Calculated properties

[r²SCAN + SOC] wurtzstannite Cu2HgGeS4, hole transport (remark: The undoped crystal's own electrons and holes change the coefficient by 10 μV/K or more up to 10¹⁹ per cm³ at 600 K and up to 10²⁰ at 900 K, and the second set's often at heavier doping and lower temperature too. Those values, of which some even have their sign reversed, hang on the gap, and on giving electrons and holes the same relaxation time. r2SCAN usually makes a gap too narrow. HSE06 gives these bands a gap of 1.18 eV): S at carrier concentration 1e+18 cm⁻³ and T = 300 K = 533 uV/K, S at carrier concentration 1e+19 cm⁻³ and T = 300 K = 341 uV/K, S at carrier concentration 1e+20 cm⁻³ and T = 300 K = 180 uV/K, S at carrier concentration 1e+21 cm⁻³ and T = 300 K = 74 uV/K
[r²SCAN + SOC] CaSn2O3 (calcium tin oxide) (#62), CB electrons: S at carrier concentration 1e+18 cm⁻³ and T = 300 K = -433 uV/K, S at carrier concentration 1e+19 cm⁻³ and T = 300 K = -239 uV/K, S at carrier concentration 1e+20 cm⁻³ and T = 300 K = -80 uV/K
[r²SCAN + SOC] Se2 Sr1 Te1 (#6), hole transport (remark: The undoped crystal's own electrons and holes change the coefficient by 10 μV/K or more up to 10¹⁸ per cm³ at 600 K and up to 10¹⁹ at 900 K, and the second set's often at heavier doping and lower temperature too. Those values, of which some even have their sign reversed, hang on the gap, and on giving electrons and holes the same relaxation time. r2SCAN usually makes a gap too narrow. HSE06 gives these bands a gap of 0.78 eV): S at carrier concentration 1e+18 cm⁻³ and T = 300 K = 433 uV/K, S at carrier concentration 1e+19 cm⁻³ and T = 300 K = 242 uV/K, S at carrier concentration 1e+20 cm⁻³ and T = 300 K = 102 uV/K, S at carrier concentration 1e+21 cm⁻³ and T = 300 K = 41 uV/K
[r²SCAN + SOC] CuMg2GaS4 (copper magnesium gallium sulfide) (#121), CB electrons: S at carrier concentration 1e+18 cm⁻³ and T = 300 K = -315 uV/K, S at carrier concentration 1e+19 cm⁻³ and T = 300 K = -138 uV/K, S at carrier concentration 1e+20 cm⁻³ and T = 300 K = -38 uV/K